Q: What does AMSET, without screening, in r²SCAN with spin-orbit coupling give for CdI2-type SnSe2 (temperature: 600, carriers: holes, doping: 19)?
A: The Seebeck coefficient calculated with AMSET at 600 K and a hole concentration of 10¹⁹ cm⁻³ is 473 μV/K.